MnIn (P6/mmm) by HISS => conventional cell volume 140.3 Å³, number of formula units Z 3, volume per atom 23.38 Å³
intermetallic Ti3Co2In3 (P-62m) by r2SCAN => conventional cell volume 133.2 Å³, number of atoms in the cell 8, volume per atom 16.65 Å³
In3PAsSb (Cm) by PET-MAD-S 1.6 (machine-learned potential) => conventional cell volume (Z = 2) 353.1 Å³, volume per atom 29.43 Å³
Na2Li2ZrS2O2 (C2/m) by r2SCAN => conventional cell volume 269.0 Å³, number of formula units Z 2, volume per atom 14.95 Å³
LaYSi2 (lanthanum yttrium silicide) (Cmcm) by r2SCAN => conventional cell volume 380.0 Å³, number of formula units Z 4
Pb5Ta4O15 (P-3m1) by HSE06 => conventional cell volume (Z = 1) 325.0 Å³
TiGeNbTe4 (Cm) by r2SCAN+rVV10 => conventional cell volume 365.7 Å³, number of atoms in the cell 14, volume per atom 26.12 Å³
Sn8TeSe7 (Cm) by rev-vdW-DF2 => conventional cell volume 895.3 Å³, number of formula units Z 2
Hf4InC2Sb (P-6m2) by PET-OMat-S (machine-learned potential) => conventional cell volume 141.2 Å³, number of atoms in the cell 8
TiNb2N3 (titanium niobium nitride) (P63mc) by PET-OMAD-S (machine-learned potential) => conventional cell volume 150.8 Å³, number of atoms in the cell 12
In2Au4SbBi (Fmmm) by PBEsol => conventional cell volume (Z = 4) 739.6 Å³
Na3Fe(CO3)(PO4) (P21/m) by r2SCAN+U => conventional cell volume (Z = 2) 302.6 Å³
B11 TiAg by optB88-vdW => conventional cell volume (Z = 2) 68.94 Å³, volume per atom 17.24 Å³
Rb4AsTe4 (P3) by r2SCAN+rVV10 => conventional cell volume 741.6 Å³, number of formula units Z 2
Sc3URe8 (P3m1) by PBEsol => conventional cell volume 205.4 Å³, number of atoms in the cell 12
Li2CO3 (C2/m) by PET-OMat-S (machine-learned potential) => conventional cell volume 226.9 Å³, number of formula units Z 4
In2Sb2Se3Te3 (Cm) by PBE+D3(BJ) => conventional cell volume 562.9 Å³, number of formula units Z 2
rhombohedral Al4C3 (R-3m) by r2SCAN => conventional cell volume (hexagonal axes, Z = 3) 240.7 Å³, volume per atom 11.46 Å³
intermetallic LuY2Pt (Pnma) by r2SCAN => conventional cell volume 434.6 Å³, number of atoms in the cell 16
CaGeO3 perovskite (Pnma) by r2SCAN => conventional cell volume 207.8 Å³, number of atoms in the cell 20, volume per atom 10.39 Å³
SnGe (C2/m) by PBEsol => conventional cell volume (8 atoms) 180.5 Å³, volume per atom 22.56 Å³
intermetallic RhPd7Pt4 (P-3m1) by r2SCAN => conventional cell volume 179.6 Å³, number of atoms in the cell 12
Rb4CuSbBr3 (P-6m2) by PET-OMat-S (machine-learned potential) => conventional cell volume (9 atoms) 428.7 Å³, volume per atom 47.63 Å³
CdZn2S3 (cadmium zinc sulfide) (Cm) by PET-OMAD-S (machine-learned potential) => conventional cell volume 251.8 Å³, number of atoms in the cell 12
LiTaF3 (P63/mmc) by PBEsol => conventional cell volume (10 atoms) 171.1 Å³, volume per atom 17.11 Å³
phenakite (Be2SiO4) by MS2 => conventional cell volume (hexagonal axes, 126 atoms) 1106 Å³
Hf4Ti2SiGe3 (Cm) by PBEsol => conventional cell volume (20 atoms) 351.9 Å³
VP2O7 (P21) by r2SCAN+U => conventional cell volume (20 atoms) 251.6 Å³, volume per atom 12.58 Å³
Ag2ZnI4 (silver zinc iodide) (Fd-3m) by r2SCAN => conventional cell volume 1822 Å³, number of formula units Z 8
KGaF4 (P21/m) by r2SCAN+rVV10 => conventional cell volume (24 atoms) 339.6 Å³
AlB2-type TiB2 by PBEsol => conventional cell volume 25.14 Å³, number of atoms in the cell 3
BiNi2O4 (bismuth nickel oxide) (Fd-3m) by r2SCAN+U => conventional cell volume 675.9 Å³, number of formula units Z 8